Simulation summary

r2SCAN gives rhombohedral NbMgF6 [R-3] a unit-cell volume (hexagonal axes, Z = 3) of 353.8 Å³ and a volume per atom of 14.74 Å³.